First-principles data

V₃Cr₂Mn in P4/mmm, #123
functional: r²SCAN
mean Bader atomic volume of vanadium: 11.4 Å^3
mean Bader atomic volume of chromium: 13.9 Å^3
mean Bader atomic volume of manganese: 14.6 Å^3